DFT results

Within r2SCAN meta-GGA, Cu5Mn4F18 (C2) is found to have a volume of the unit cell (Z = 2) of 646.9 Å³.
Y2TaPt4Ga3 (P-4m2) was studied in r2SCAN meta-GGA, where its volume of the unit cell equals 186.4 Å³ and its number of formula units Z equals 1.
LaAuAl (P-62m, hexagonal) was studied in r2SCAN meta-GGA, where its volume of the unit cell equals 430.0 Å³, its number of atoms in the cell equals 18 and its volume per atom equals 23.89 Å³.
KTi₂SbO₆ (Pmm2) was studied in r2SCAN meta-GGA, where its volume of the unit cell (10 atoms) equals 132.1 Å³ and its volume per atom equals 13.21 Å³.
CuHfO3 (P-1) was studied in r2SCAN meta-GGA, where its volume of the unit cell equals 446.4 Å³ and its number of atoms in the cell equals 40.
Hf$_{2}$Pd$_{3}$Au$_{4}$ (C2/m, monoclinic) was studied in DFT (PBEsol), where its volume of the unit cell (18 atoms) equals 297.9 Å³.
stannite copper zinc germanium sulfide was studied in DFT (PBEsol), where its volume of the unit cell equals 292.9 Å³ and its number of formula units Z equals 2.
2H-molybdenum ditelluride (P6$_{3}$/mmc, hexagonal) was studied in rev-vdW-DF2, where its volume of the unit cell (Z = 2) equals 152.2 Å³ and its volume per atom equals 25.37 Å³.
Within HSE06 hybrid DFT, WRuCu$_{2}$ (Amm2, orthorhombic) is found to have a volume of the unit cell (16 atoms) of 211.5 Å³ and a volume per atom of 13.22 Å³.
Within r2SCAN meta-GGA, RuB$_{3}$ (P-6m2, hexagonal) is found to have a volume of the unit cell of 32.88 Å³ and a number of atoms in the cell of 4.
Within PET-MAD-S 1.6 (machine-learned potential), MoAl$_{4}$ (I4/m, tetragonal) is found to have a volume of the unit cell (Z = 2) of 150.0 Å³ and a volume per atom of 15.00 Å³.
Within r2SCAN meta-GGA, CsKAuP (Ama2, orthorhombic) is found to have a volume of the unit cell (Z = 4) of 514.4 Å³ and a volume per atom of 32.15 Å³.
Within r2SCAN meta-GGA, CsCu(SO4)2 (C2/m) is found to have a volume of the unit cell (Z = 2) of 355.2 Å³ and a volume per atom of 14.80 Å³.
In$_{2}$HfZrSi$_{2}$ (P-3m1, trigonal) was studied in DFT (PBE), where its volume of the unit cell equals 117.0 Å³ and its number of atoms in the cell equals 6.
Within r2SCAN meta-GGA, MgMnCu$_{4}$Al$_{2}$ (P4/mmm, tetragonal) (remark: not the ground state) is found to have a volume of the unit cell of 106.8 Å³ and a number of atoms in the cell of 8.
Within r2SCAN+rVV10, MoSe2 (C2/m) is found to have a volume of the unit cell of 252.9 Å³, a number of formula units Z of 4 and a volume per atom of 21.07 Å³.
SrAg$_{2}$GaZn (Imm2, orthorhombic) was studied in HSE06 hybrid DFT, where its volume of the unit cell (Z = 2) equals 226.4 Å³.
BaCu$_{4}$Al (Cmmm, orthorhombic) was studied in r2SCAN meta-GGA, where its volume of the unit cell (12 atoms) equals 211.1 Å³ and its volume per atom equals 17.59 Å³.
Within DFT (PBEsol), Si$_{3}$CSn$_{2}$ (Imm2, orthorhombic) is found to have a volume of the unit cell of 241.2 Å³, a number of formula units Z of 2 and a volume per atom of 20.10 Å³.
Mo$_{3}$B$_{2}$S$_{9}$ (P-62m, hexagonal) was studied in r2SCAN+rVV10, where its volume of the unit cell (Z = 1) equals 254.0 Å³.
ZrWSn$_{2}$Se$_{8}$ (C2/m, monoclinic) was studied in HSE06 hybrid DFT, where its volume of the unit cell equals 640.1 Å³ and its number of atoms in the cell equals 24.
Ba$_{24}$RhN$_{7}$F$_{24}$ (Cm, monoclinic) was studied in r2SCANh, where its volume of the unit cell (Z = 2) equals 2584 Å³.
Within r2SCANh, Ca$_{24}$PdSn$_{3}$O$_{32}$ (Pm-3m, cubic) is found to have a volume of the unit cell of 853.8 Å³, a number of formula units Z of 1 and a volume per atom of 14.23 Å³.
Within HSE06 hybrid DFT, MgZn$_{3}$Se$_{2}$S$_{2}$ (Cmm2, orthorhombic) is found to have a volume of the unit cell of 355.4 Å³, a number of formula units Z of 2 and a volume per atom of 22.21 Å³.